DFT results

r²SCAN+rVV10 run on amorphous As32Te29Se39 (remark: a learned potential made the glass) finished: harmonic specific heat at 100 K = 0.203 J/(g K), harmonic specific heat at 150 K = 0.234 J/(g K), harmonic specific heat at 200 K = 0.249 J/(g K), harmonic specific heat at 250 K = 0.257 J/(g K), harmonic specific heat at 300 K = 0.261 J/(g K), harmonic specific heat at 400 K = 0.266 J/(g K)
r²SCAN+rVV10 run on amorphous Hf53Sr30Sc17 oxide (remark: a learned potential made the glass) finished: harmonic specific heat at 100 K = 0.149 J/(g K), harmonic specific heat at 150 K = 0.217 J/(g K), harmonic specific heat at 200 K = 0.268 J/(g K), harmonic specific heat at 250 K = 0.305 J/(g K), harmonic specific heat at 300 K = 0.332 J/(g K), harmonic specific heat at 400 K = 0.365 J/(g K)